Heusler Ru<sub>2</sub>MnSi | GGA-PBE (remark: other calculations of this phase find no net moment) | total spin moment: 3.01 μB/formula unit
V<sub>4</sub>MgCu<sub>3</sub>O<sub>14</sub> [P1] | r2SCAN+U (remark: the magnetic order is undecided) | total spin moment: 1.00 μB/formula unit
TiPtMg<sub>2</sub>Cs<sub>2</sub>Sb<sub>2</sub>O<sub>12</sub> [P2] | r²SCAN | total spin moment: 0.00 μB/formula unit
InTa<sub>2</sub>Ti<sub>4</sub> [C2/m] | r²SCAN | total spin moment: 4.85 μB/formula unit
ReW<sub>2</sub>TaSe<sub>8</sub> [Pmm2] | LDA | total spin moment: 0.00 μB/formula unit
Cu<sub>4</sub>MgY [F-43m] | r²SCAN | total spin moment: 0.00 μB/formula unit
HfV3Ru4 [P4/mmm] | optB88-vdW (remark: another spin order may be lower) | total spin moment: 1.96 μB/formula unit
Heusler AlFe<sub>2</sub>Mn [Fm-3m] | GGA-PBEsol (remark: not the ground state) | total spin moment: 2.02 μB/formula unit